Calculated properties

[r2SCAN+rVV10] a-S₅₀Te₃₅Ge₁₅ (remark: a learned potential made the glass; this method failed its lab check; its conductivities tend to be low): κAF at 300 K = 0.141 W/(m·K), coefficient of thermal diffusivity at 300 K = 0.112 mm²/s